- orthorhombic MnSnS3 (No. 62): r2SCAN+rVV10 lattice vibrational free energy at 50 K 36 meV atom⁻¹, lattice vibrational free energy at 100 K 32 meV atom⁻¹, lattice vibrational free energy at 200 K 15 meV atom⁻¹, lattice vibrational free energy at 298 K -13 meV atom⁻¹, lattice vibrational free energy at 600 K -139 meV atom⁻¹, lattice vibrational free energy at 1000 K -366 meV atom⁻¹
- monoclinic Cs2PuAs2O6 (No. 12): r2SCAN+rVV10 in-plane electron effective mass 5.4 mₑ, electron effective mass mn* (density of states) 6.4 mₑ, conduction-band effective DOS at 300 K 4.1e+20 cm⁻³, energy separation to the next conduction band of the same spin 0.18 eV, hole effective mass 3.3 mₑ, in-plane effective mass of holes 2.3 mₑ
- monoclinic PbZrO3 (No. 8): r2SCAN + SOC valence-band spin splitting 11 meV, VB spin-splitting coefficient α 0.36 eV Å, spin splitting ΔCB 24 meV, spin-splitting parameter α of the conduction band 0.38 eV Å
- SrAuIn6 (P4/mmm): DFT-r2SCAN volume 26.9 Å³ per atom
- tetragonal Mn2AlZn (No. 123): DFT-HSE06 (remark: doubtful) elastic stiffness coefficient c44 72.26 GPa, Poisson's ratio (Voigt–Reuss–Hill average) 0.229, polycrystalline P-wave velocity 5.326 km s⁻¹, aggregate shear-wave velocity VS 3.159 km s⁻¹, elastic Debye temperature θD 417.4 K
- ZnMnGe2O6 (C2/c): r2SCAN+U number of 4p electrons per germanium atom in filled states 1.0, occupied Ge 4p band center relative to the valence band maximum -5.68 eV, number of 2p electrons per oxygen atom in filled states 5.1, occupied O 2p band center relative to the valence band maximum -4.01 eV
- BiZnO3 (R3), electrons: HSE06 + SOC Seebeck coefficient (1e+18 cm⁻³ doping, 600 K) -579 uV/K, Seebeck coefficient (1e+19 cm⁻³ doping, 600 K) -381 uV/K, Seebeck coefficient (1e+20 cm⁻³ doping, 600 K) -194 uV/K, Seebeck coefficient (1e+21 cm⁻³ doping, 600 K) -60 uV/K
- Ba3Dy2O5Cl2 (I4/mmm): DFT-r2SCAN C11 138 GPa, C12 75.4 GPa, C13 37.7 GPa, C33 101 GPa, C44 25.0 GPa, C66 58.6 GPa
- monoclinic Ba2N2Br (No. 15): DFT-HSE06 volume 25.1 Å³ per atom
- rhombohedral BaLaNO (No. 160), -2.4% biaxial strain in (0001), no Poisson relaxation: mTASK calculated band gap 1.91 eV
- monoclinic C8H12Cl2N6O4 (No. 15): r2SCAN+rVV10 shifted to the HSE06 gap RI (long-wavelength limit) 1.88, high-frequency dielectric constant 3.54, refractive index at 589 nm 2.01, long-wavelength refractive-index anisotropy 0.353, 589 nm birefringence 0.375, E_onset (direct absorption, α = 1/μm) 2.51 eV
- clinopyroxene MgGeO3, mobile holes (h⁺): r2SCAN + SOC maximum power factor per unit relaxation time (PF/τ) at 300 K 15 ×10¹⁰ W/(m K² s), maximum power factor per unit relaxation time (PF/τ) at 600 K 33 ×10¹⁰ W/(m K² s), maximum power factor per unit relaxation time (PF/τ) at 900 K 38 ×10¹⁰ W/(m K² s)
- Ti2PtAuAl2 (P-6m2): DFT-r2SCAN shortest Au–Al distance 2.54 angstrom, shortest Pt–Al distance 2.54 angstrom, minimum Ti–Ti interatomic distance 2.74 angstrom
- rhombohedral KPrS2 (No. 166), negative charge carriers (e⁻): r2SCAN + SOC Seebeck coefficient (1e+18 cm⁻³ doping, 600 K) -628 uV/K, Seebeck coefficient (1e+19 cm⁻³ doping, 600 K) -430 uV/K, Seebeck coefficient (1e+20 cm⁻³ doping, 600 K) -238 uV/K, Seebeck coefficient (1e+21 cm⁻³ doping, 600 K) -85 uV/K
- Ba4Re2O9(BO3) (Cm): DFT-HSE06 max. abs. magnetic moment per Re atom (within atomic spheres) 0.35 μ_B, max. abs. magnetic moment per O atom (within atomic spheres) 0.11 μ_B
- orthorhombic ScInSnAl (No. 47): revTPSS (remark: doubtful) average vF 5.972 10⁵ m/s
- Nb4W3Mo2 (P-3m1): PET-OMAD-S (machine-learned potential) lowest q = 0 optical phonon frequency ν_opt (minus sign if imaginary) 96.83 cm-1
- monoclinic C5FeO5 (No. 15): DFT-HSE06 (remark: doubtful: it includes the strain energy of another functional's geometry) formation energy per atom -0.63 eV atom⁻¹
- orthorhombic Zr3Ni4Ge4 (No. 71): r2SCAN + SOC (remark: The undoped crystal's own electrons and holes change the coefficient by 10 μV/K or more up to 10²⁰ per cm³ at 300 K, up to 10²¹ at 600 K and up to 10²¹ at 900 K, and the second set's often at heavier doping and lower temperature too. Those values hang on the overlap, and on giving electrons and holes the same relaxation time. HSE06 gives these bands no gap) intrinsic electrical conductivity in the a direction divided by the relaxation time at 300 K 120 ×10¹⁸ per Ω m s, intrinsic electrical conductivity in the a direction divided by the relaxation time at 600 K 130 ×10¹⁸ per Ω m s, intrinsic electrical conductivity in the a direction divided by the relaxation time at 900 K 130 ×10¹⁸ per Ω m s, relaxation-time-normalized electrical conductivity of the undoped crystal parallel to the b axis at 300 K 78 ×10¹⁸ per Ω m s, relaxation-time-normalized electrical conductivity of the undoped crystal parallel to the b axis at 600 K 91 ×10¹⁸ per Ω m s, relaxation-time-normalized electrical conductivity of the undoped crystal parallel to the b axis at 900 K 99 ×10¹⁸ per Ω m s
- monoclinic RbLiPbBr4 (No. 11): r2SCAN+rVV10 EFG Vzz (Rb) -2.63 ×10²¹ V/m², rubidium electric field gradient (EFG) asymmetry parameter 0.04, Rb quadrupolar coupling constant CQ (absolute value) 8.50 MHz, highest-frequency Rb NQR line 4.25 MHz, EFG Vzz (Li) -0.021 ×10²¹ V/m², lithium electric field gradient (EFG) asymmetry parameter 0.43
- monoclinic InHfTi2N4 (No. 10): OFR2 N(E) within ~0.2 eV of EF 0.485 states/eV per atom
- orthorhombic PdTeS (No. 19): DFT (LDA) (remark: doubtful: it includes the strain energy of another functional's geometry) formation energy per atom -0.29 eV atom⁻¹
- orthorhombic LaSc2AlN4 (No. 47): rev-vdW-DF2 (remark: doubtful: it includes the strain energy of another functional's geometry) formation energy per atom -1.54 eV atom⁻¹
- monoclinic Y2RuSnSi (No. 12): DFT-r2SCAN CIELAB lightness L* 72, redness (a*) 1, b* coordinate in CIELAB colour space -2, C* value in CIELAB color space 2